Calculations on trigonal Ni3Mg2LiH9 (P-3m1, trigonal) with DFT-PBEsol yield a unit-cell volume (Z = 1) of 105.7 Å³ and a volume per atom of 7.048 Å³.

Calculations on Li5InO4 (Pmmn) with hybrid DFT (HSE06) yield a conventional cell volume (20 atoms) of 212.0 Å³.

Calculations on antifluorite Mg2Ge (Fm-3m, cubic) with r²SCAN0 yield a unit cell volume of 256.0 Å³ and a number of formula units Z of 4.

With DFT (r2SCAN), we obtain for tetragonal Zn2GeSiN4 (I-42m, tetragonal) a unit-cell volume (16 atoms) of 171.8 Å³.

With DFT (LDA), we obtain for monoclinic Ge4N4SO (Cm, monoclinic) a volume of the unit cell (20 atoms) of 286.3 Å³.

Calculations on orthorhombic SnNi2Y2 (Immm, orthorhombic) with DFT (r2SCAN) yield a cell volume of 198.4 Å³ and a number of atoms in the cell of 10.

Calculations on orthorhombic Mn2NaO4 (Imma, orthorhombic) with r²SCAN+U yield a unit cell volume (28 atoms) of 312.8 Å³.

Calculations on trigonal Ga2Au2GdSr (P-3m1, trigonal) with DFT-PBEsol yield a unit cell volume (Z = 1) of 134.6 Å³.

With DFT (r2SCAN), we obtain for orthorhombic GdBaRbH6 (Pmn2_1, orthorhombic) a volume of the unit cell (18 atoms) of 287.6 Å³.

Calculations on tetragonal AlZn3La12 (P4/mmm, tetragonal) with DFT (r2SCAN) yield a volume of the conventional unit cell of 487.3 Å³, a number of atoms in the cell of 16 and a volume per atom of 30.45 Å³.

With DFT-PBEsol, we obtain for rhombohedral ScGdTe2 (R-3m, rhombohedral) a unit-cell volume (hexagonal axes) of 320.6 Å³, a number of atoms in the cell of 12 and a volume per atom of 26.71 Å³.

Calculations on NiMoO3 (Pm) with r²SCAN+U yield a unit cell volume (80 atoms) of 852.8 Å³.